VNbC (P3m1) by r2SCAN meta-GGA → lowest zone-centre optic mode frequency (negative when imaginary) 180.9 cm^-1
CaF2-type cobalt disilicide by DFT (PBE) → lowest zone-centre optic mode frequency (negative when imaginary) 325.0 cm^-1
Al4As3P (P3m1) by GFN1-xTB (tight binding) → lowest zone-centre optic mode frequency (negative when imaginary) 40.38 cm^-1
naquite (iron monosilicide), 4.5 GPa by DFT (PBEsol) → lowest zone-centre optic mode frequency (negative when imaginary) 216.9 cm^-1, Tr(κL)/3 at 300 K 26.36 W/(m K), isotropic average of the lattice thermal conductivity tensor at 300 K in the absence of isotopic disorder 27.03 W/(m K) [measured: FeSi (P213) at ambient pressure: thermal conductivity = 10 W/(m K) (298 K)]
BaZnSbF (P4/nmm) by DFT (PBEsol) → lowest zone-centre optic mode frequency (negative when imaginary) 32.09 cm^-1
SnN3 (R-3m) by DFT (PBEsol) → lowest zone-centre optic mode frequency (negative when imaginary) 110.1 cm^-1
In2GaN3 (Immm) by MACE-MPA-0 (machine-learned potential) → lowest zone-centre optic mode frequency (negative when imaginary) -156.5 cm^-1
CuCo6 (R-3m) by EAM (force field) → lowest zone-centre optic mode frequency (negative when imaginary) 53.57 cm^-1